[AMSET without the carriers' screening of phonons (r2SCAN's bands fitted to HSE06's, with spin-orbit coupling)] BiSn3CsSb2 (Pnma), temperature: 900, bands: hse06, carriers: electrons, doping: 19: polar optical phonon scattering rate of electrons in the pure crystal at 900 K = 104.1 per ps, AMSET thermopower at n = 10¹⁹ cm⁻³ and T = 900 K = -402 μV/K